Computed values

Al4Si in R-3m / DFT-r2SCAN / majority-minus-minority spin polarisation of the current: 0.00 % / smallest principal value of the plasma frequency tensor: 11.04 eV / maximum plasma frequency over all directions: 11.12 eV / resistivity–mean free path product: 6.0 10⁻¹⁶ Ω m² / ρ × λ (best axis): 5.9 10⁻¹⁶ Ω m² / ρλ along the worst axis: 6.3 10⁻¹⁶ Ω m²
RuNb4 in R-3m / DFT-r2SCAN / majority-minus-minority spin polarisation of the current: 0.00 % / smallest principal value of the plasma frequency tensor: 5.46 eV / maximum plasma frequency over all directions: 6.02 eV / resistivity–mean free path product: 9.9 10⁻¹⁶ Ω m² / ρ × λ (best axis): 9.6 10⁻¹⁶ Ω m² / ρλ along the worst axis: 10.5 10⁻¹⁶ Ω m²
Zr2BS in P6_3/mmc / DFT-r2SCAN / majority-minus-minority spin polarisation of the current: 0.00 % / smallest principal value of the plasma frequency tensor: 1.67 eV / maximum plasma frequency over all directions: 4.86 eV / resistivity–mean free path product: 15.5 10⁻¹⁶ Ω m² / ρ × λ (best axis): 10.9 10⁻¹⁶ Ω m² / ρλ along the worst axis: 93.7 10⁻¹⁶ Ω m²
Al3Fe2Si in Fd-3m / DFT-r2SCAN / majority-minus-minority spin polarisation of the current: 0.00 % / smallest principal value of the plasma frequency tensor: 1.05 eV / maximum plasma frequency over all directions: 1.05 eV / resistivity–mean free path product: 64.6 10⁻¹⁶ Ω m² / ρ × λ (best axis): 64.6 10⁻¹⁶ Ω m² / ρλ along the worst axis: 64.6 10⁻¹⁶ Ω m²
BiCdAg2 in Pmm2 / r2SCAN+rVV10 / majority-minus-minority spin polarisation of the current: 0.00 % / r.m.s. velocity on the Fermi surface: 10.26 10⁵ m/s / smallest principal value of the plasma frequency tensor: 5.52 eV / resistivity–mean free path product: 14.5 10⁻¹⁶ Ω m² / ρ × λ (best axis): 12.7 10⁻¹⁶ Ω m² / ρλ along the worst axis: 17.0 10⁻¹⁶ Ω m²
CdAu6Y2 in Immm / DFT-r2SCAN / majority-minus-minority spin polarisation of the current: 0.00 % / smallest principal value of the plasma frequency tensor: 3.80 eV / maximum plasma frequency over all directions: 5.26 eV / resistivity–mean free path product: 16.6 10⁻¹⁶ Ω m² / ρ × λ (best axis): 13.5 10⁻¹⁶ Ω m² / ρλ along the worst axis: 24.5 10⁻¹⁶ Ω m²
ScSe2S in Cmcm / r2SCAN+rVV10 / majority-minus-minority spin polarisation of the current: 0.00 % / r.m.s. velocity on the Fermi surface: 17.17 10⁵ m/s / smallest principal value of the plasma frequency tensor: 0.38 eV / resistivity–mean free path product: 15.7 10⁻¹⁶ Ω m² / ρ × λ (best axis): 10.4 10⁻¹⁶ Ω m² / intraband plasma frequency for a-axis polarisation: 8.94 eV
Bi5Y6Te7 in C222 / r2SCAN+rVV10 / majority-minus-minority spin polarisation of the current: 0.00 % / r.m.s. velocity on the Fermi surface: 12.72 10⁵ m/s / smallest principal value of the plasma frequency tensor: 0.76 eV / resistivity–mean free path product: 33.9 10⁻¹⁶ Ω m² / ρ × λ (best axis): 20.8 10⁻¹⁶ Ω m² / ρλ along the worst axis: 791.0 10⁻¹⁶ Ω m²
MgNiAl4 in Cmcm / DFT-r2SCAN / majority-minus-minority spin polarisation of the current: 0.00 % / smallest principal value of the plasma frequency tensor: 4.30 eV / maximum plasma frequency over all directions: 7.09 eV / resistivity–mean free path product: 12.9 10⁻¹⁶ Ω m² / ρ × λ (best axis): 9.3 10⁻¹⁶ Ω m² / ρλ along the worst axis: 21.1 10⁻¹⁶ Ω m²